ordered In₀.₂Al₀.₈P₀.₂As₀.₈ (R3m), uniaxial strain ∥ [0001]: +0.75%; OFR2; energy relative to the unstrained cell: 0.451 meV/atom; uniaxial stress, positive in tension: 0.958 GPa
Ag3 Ge4 Mg1 Sr2 (P-4m2); r2SCAN; plasma frequency: 4.35 eV; rms Fermi velocity: 6.61 ×10⁵ m/s; resistivity times mean free path: 17.9 ×10⁻¹⁶ Ω m²; lowest plasma frequency: 3.11 eV; highest plasma frequency: 4.86 eV; resistivity times mean free path along best axis: 14.4 ×10⁻¹⁶ Ω m²
Ag1 Ca8 Sn2 (C2/m); r2SCAN; permittivity at 633 nm (ε1): -1.3; permittivity at 633 nm (ε2): 13
Ca1 F2 H2 Rb2 (I4/mmm); r2SCAN; energy of formation: -1.93 eV/atom
Ag(111)/Mo₂N(100) (anti-anatase structure); r²SCAN+rVV10; work of separation: 2.27 J/m²; work of adhesion (at most twice the metal's surface energy): 2.27 J/m²; contact angle: 33 degrees; spacing: 2.46 Å
Rb2Sc2US6 (C2/m); r²SCAN+rVV10; electrons per atom (filled shells, S 3p): 4.8; band centre from the valence band top (filled shells, S 3p): -2.85 eV
Ac2 N3 Sc1 (C2/c); r2SCAN; density: 8.02 g/cm³; energy above competing phases: 86 meV/atom; cohesive energy: 5.74 eV/atom
SiCl4 (I-42m); SCAN+rVV10; volume: 27.2 Å³/atom